Ru2Mn in P-3m1, trigonal / DFT (LDA) (remark: not the ground state; doubtful) / K_MCA (> 0 for an easy axis): 0.031 MJ/m³ / M_orb for the most magnetic atomic species: 0.040 μ_B